First-principles data

Na2MgI4 (space group Pnma)
functional: DFT (r2SCAN)
formation energy: -1.36 eV/atom

SiPN (space group Pnma)
functional: HSEsol
net magnetic moment: 0.00 μB/atom